Computed values

DFT (r2SCAN) gives cubic MgBeF4 in Ia-3d a net moment of 0.00 μB/formula unit. hybrid DFT (HSE06) predicts that trigonal BaSr2Mg2Cu2P4 in P-3 has a total spin moment of 0.00 μB per formula unit. DFT (r2SCAN) gives monoclinic Mo3MnC2 in Pc a magnetic moment per formula unit of 0.00 μB. DFT (r2SCAN) predicts that orthorhombic LaPtAl2 in Cmcm has a net moment per formula unit of 0.00 μB. DFT-PBEsol gives cubic MgFe3C in Pm-3m (remark: another spin order may be lower) a magnetic moment per formula unit of 4.04 μB. DFT-PBE gives cubic perovskite CsYbF3 in Pm-3m a total spin moment of 0.00 μB/formula unit. DFT (r2SCAN) predicts that monoclinic Ti8MoAl2 in C2/m has a net magnetic moment of 0.00 μB per formula unit. DFT-PBE predicts that orthorhombic Rb2LiVS4 in Fddd has a net moment of 0.00 μB/formula unit.